DFT results

r2SCAN+rVV10 gives PmTeCl (space group P4/nmm) (remark: 4f moments left out) a net moment of 0.00 μB/formula unit.